Calculated properties

Fe3CoGa (R-3m), double counting: fixed, bands: pbesol, kelvin: 600 | PBEsol+DMFT at 600 K with a fixed double counting, paramagnetic | DMFT bandgap Eg in the PM phase: 0.0 eV | maximum persistent local magnetic moment along one axis in the paramagnetic state (DMFT): 2.54 μ_B | maximum DMFT instantaneous local moment √⟨m_z²⟩: 2.75 μ_B